[r2SCAN+rVV10] LuSeCl [Pmmn]: unit cell volume = 161.8 Å³, number of atoms in the cell = 6
[DFT (r2SCAN)] A-site-ordered perovskite Cu3AgV4O12: unit cell volume = 380.8 Å³, number of atoms in the cell = 40
[DFT (r2SCAN)] BeSiBN3 [Cc]: unit cell volume = 179.3 Å³, number of formula units Z = 4
[PET-MAD-S 1.6 (machine-learned potential)] Rb3AuC4N4 [R3c]: unit cell volume (hexagonal axes) = 1601 Å³, number of atoms in the cell = 72